Calculations on Nb3B2 (P4/mbm) (-1.2% biaxial strain in the (001) plane) with r²SCAN yield a relative change in the (001) interplanar spacing of 0.713 %. With PBEsol, we obtain for chalcopyrite zinc tin phosphide (-1% biaxial strain in the (001) plane) a relative change in the (001) interplanar spacing of 0.983 %. Calculations on YCu₄Zn₂ (I4/mmm) (+1.5% biaxial strain in the (001) plane) with r²SCAN yield a relative change in the (001) interplanar spacing of -0.866 %. Calculations on In2AlNAs2 (I-4m2) (+1% biaxial strain in the (001) plane) with r²SCAN yield a relative change in the (001) interplanar spacing of -1.165 %.